According to PBE, Ge3Ni2PdTaTi2 [Amm2] has a volume of the conventional unit cell of 267.2 Å³ and a number of atoms in the cell of 18.
At the PBEsol+D3 level, Ga2In2S3Te3 [Cm] shows a volume of the conventional unit cell of 524.6 Å³, a number of atoms in the cell of 20 and a volume per atom of 26.23 Å³.
According to r²SCAN+rVV10, C6H8BKN4 [Cmc21] has a volume of the conventional unit cell (80 atoms) of 834.4 Å³.
According to HSE06, InGa2PAs2 [I-4m2] has a volume of the conventional unit cell (Z = 2) of 285.3 Å³ and a volume per atom of 23.77 Å³.